With r²SCAN with spin–orbit coupling, we obtain for hole carriers in β-K2Te2 (remark: The undoped crystal's own electrons and holes change the coefficient by 10 μV/K or more up to 10¹⁹ per cm³ at 900 K, and the second set's often at heavier doping and lower temperature too. Those values hang on the gap, and on giving electrons and holes the same relaxation time. r2SCAN usually makes a gap too narrow. HSE06 gives these bands a gap of 1.19 eV) a 300 K Seebeck coefficient when doped to 1e+18 carriers per cubic centimeter of 434 μV/K, a 300 K Seebeck coefficient when doped to 1e+19 carriers per cubic centimeter of 243 μV/K and a 300 K Seebeck coefficient when doped to 1e+20 carriers per cubic centimeter of 91 μV/K.